- Al2BaSb2 (#166): r2SCAN+rVV10 theoretical E_gap with SO coupling 0.00 eV
- ScHfCu2Sn2 (P3m1): r²SCAN color coordinate L* 77, CIELAB a* 0.00, b* (CIELAB color) 6, metric chroma C*ab 6